Computed values

At the DFT (r2SCAN) level, TiVMn (Imma) shows an energy above hull (E_hull) of 12 meV per atom, an E_coh per atom of 4.33 eV per atom, a total DOS at the Fermi energy of 0.41 per eV per atom, a γ_band of 2.91 mJ/(mol K²) and a ρ of 5.92 g/cm³.